DFT results

AlB3N2As2 (space group Cm) was studied in DFT-PBEsol, where its unit cell volume (16 atoms) equals 174.2 Å³.